First-principles data

According to DFT-r2SCAN, Ir₃Zr₂Sc [P-3m1] has a volume-normalised absorption cross-section of a small spherical particle in water over 400–700 nm of 17 μm²/μm³ and a volume-normalised absorption cross-section of a small spherical particle in water over 700–1350 nm of 6.9 μm²/μm³.

According to r2SCAN+U+rVV10, CrNaCs₂Cl₆ [Fm-3m] has a stiffness coefficient c11 of 52.5 GPa, a stiffness coefficient c12 of 14.8 GPa and a stiffness coefficient c44 of 15.5 GPa.

At the DFT-r2SCAN level, InZnIrBa [R3m] shows a density of states at the Fermi level with spin-orbit coupling of 0.70 per eV per atom.

According to DFT-r2SCAN, Ni₂ZrHf₂ [P4/mbm] has a Zr NQCC (absolute value) of 32.7 MHz, a highest NQR transition frequency for Zr of 9.81 MHz, a principal component of the electric field gradient at the nickel site of -3.92 ×10²¹ V/m², an electric field gradient asymmetry η at the nickel nucleus of 0.99, a Ni NQCC (absolute value) of 15.4 MHz and a highest NQR transition frequency for Ni of 8.85 MHz.

According to DFT-r2SCAN, Sc₅Y₃S₈ [R-3m] has a N(E_F) of 0.53 per eV per atom.

According to r2SCAN+rVV10, La4GeAs2S [P2/m] has an average La Bader charge of 1.63 e, an average Ge Bader charge of -1.73 e, an average As Bader charge of -1.68 e and an average S Bader charge of -1.43 e.

At the DFT-r2SCAN level, Pd12Cu6Ge [R-3] shows a principal component of the electric field gradient at the copper site of -0.67 ×10²¹ V/m², an electric field gradient asymmetry η at the copper nucleus of 0.88, a Cu NQCC (absolute value) of 3.56 MHz, a highest NQR transition frequency for Cu of 2.00 MHz, a principal component of the electric field gradient at the germanium site of 0.85 ×10²¹ V/m² and an electric field gradient asymmetry η at the germanium nucleus of 0.00.

At the DFT-r2SCAN level, Au₂PdMg₈ [Immm] shows a bare intraband plasma frequency ħω_p of 6.03 eV, a minimum principal-axis bare plasma energy ħω_p,min of 5.47 eV, an energy of the lowest plasmon mode of 11.14 eV, a plasmonic figure of merit −ε′/ε″ at 633 nm of 0.49, a solar energy absorption of an opaque layer of 26 % and a luminous transmittance of a 10 nm thick film of 25 %.

According to DFT-HSE06, TaLi₂NaSi₄O₁₂ [P2₁] has a computed E_g of 6.51 eV.

According to r2SCAN+rVV10, Ag₂SrTeSe₄ [Imma] has a 4d orbital population per Ag atom (occupied states) of 9.8, a centroid of the occupied Ag 4d PDOS (E_F = 0) of -3.64 eV, a 5s orbital population per Te atom (occupied states) of 2.0, a centroid of the occupied Te 5s PDOS (E_F = 0) of -11.85 eV, a 5p orbital population per Te atom (occupied states) of 3.3 and a 4p orbital population per Se atom (occupied states) of 4.8.

At the r2SCAN + SOC level, C4H14N2O16Se6Zn2 [P-1] shows a spin splitting ΔE_VB of 0.00 meV, a coefficient α of the SOC-induced valence-band spin splitting of 0.00 eV Å, a conduction-band spin splitting of 0.00 meV and a conduction band spin splitting parameter α_c of 0.00 eV Å.

At the DFT-r2SCAN level, β-Ga₂Se₃ [Cc] shows an average electron effective mass of 0.20 m_0.